compound & space group & case & functional & result & measured \\
\hline
CaAg$_2$NiF$_6$ & Pmmn, no. 59 & - & HSE06 hybrid DFT & max abs(m) in Ni atomic spheres 1.76 μ_B & - \\
PdNb$_2$Te$_5$Se & Cm, no. 8 & - & r2SCAN+rVV10 & mean Se–neighbor distance (3 nearest neighbors) 2.678 Å; mean Te–neighbor distance (3 nearest neighbors) 2.779 Å & - \\
Co$_8$Ga & I4/mmm, no. 139 & - & PBEsol+DMFT & largest local d moment surviving at long times in the paramagnet 0.701 μ_B; maximum equal-time d-shell moment 1.577 μ_B; m*/m$_{band}$ 2.083 & - \\
SmCoC$_2$ & Amm2, no. 38 & - & r2SCAN meta-GGA & samarium 5d occupation number per atom 2.0; centroid of the occupied Sm 5d PDOS (E$_F$ = 0) -3.66 eV; cobalt 3d occupation number per atom 7.8; centroid of the occupied Co 3d PDOS (E$_F$ = 0) -1.77 eV; carbon 2p occupation number per atom 3.2; centroid of the occupied C 2p PDOS (E$_F$ = 0) -5.02 eV & - \\
Fe2Co & P4/mmm & (111) surface & r2SCAN meta-GGA & electron work function 4.39 eV & - \\
As4O6 & P63/mmc & - & G0W0 with spin-orbit coupling & calculated bandgap 6.62 eV & As4O6 (monoclinic, P21/c): band gap 4.0 eV \\
Mo$_2$Ga$_2$Al$_7$ & C2/m, no. 12 & - & r2SCAN meta-GGA & closest Ga–Al contact distance 2.58 Å; closest Mo–Al contact distance 2.59 Å & - \\
β-Ga$_2$Se$_3$ & - & - & optB86b-vdW & calculated bandgap 0.97 eV & band gap 2.04 eV (β, 77 K, indirect, electroabsorption) \\